Calculated properties

Sc2AsTe in R-3m / the bands' velocities (r2SCAN, with PBEsol's spin-orbit correction) / plasma frequency (r2SCAN, with any SOC correction) 3.74 eV
Re2N in P6_3/mmc / the bands' velocities (r2SCAN, with PBEsol's spin-orbit correction) / plasma frequency (r2SCAN, with any SOC correction) 5.23 eV
LiZr3Te6 in P-3m1 / the bands' velocities (r2SCAN, with PBEsol's spin-orbit correction) / plasma frequency (r2SCAN, with any SOC correction) 2.43 eV